We ran r²SCAN+rVV10 and r²SCAN on monoclinic BaSrCa<sub>2</sub>Se<sub>4</sub> (space group P2/m, No. 10) and found that its Fröhlich coupling constant α for holes is 1.93, its h⁺ polaron binding energy is 54 meV, its effective mass of the hole polaron is 0.85 mₑ and its average energy of the polar longitudinal-optic modes is 27 meV.
When trigonal Sr<sub>3</sub>Al<sub>2</sub>MoO<sub>9</sub> (space group P-3m1, No. 164) is calculated with r²SCAN, the Fröhlich coupling constant α for holes is 3.00, the h⁺ polaron binding energy is 240 meV and the average energy of the polar longitudinal-optic modes is 77 meV.
When ordered AgTe0.5Se0.5S (space group Cc, no. 9) is calculated with r²SCAN+rVV10 and r²SCAN, the Fröhlich coupling constant α for holes is 1.25, the h⁺ polaron binding energy is 25 meV, the effective mass of the hole polaron is 1.4 mₑ and the average energy of the polar longitudinal-optic modes is 19 meV.
We ran r²SCAN on BaSrPdO3 (space group C2/m) and found that its Fröhlich coupling constant α for holes is 3.87, its h⁺ polaron binding energy is 188 meV and its average energy of the polar longitudinal-optic modes is 44 meV.
When triclinic SrH<sub>4</sub>P<sub>2</sub>O<sub>6</sub> (space group P-1, No. 2) is calculated with r²SCAN+rVV10 and r²SCAN, the Fröhlich coupling constant α for holes is 10.4 and the average energy of the polar longitudinal-optic modes is 54 meV.
We ran r²SCAN on alpha-Na<sub>2</sub>UO<sub>4</sub> and found that its Fröhlich coupling constant α for holes is 5.43, its h⁺ polaron binding energy is 344 meV and its average energy of the polar longitudinal-optic modes is 58 meV.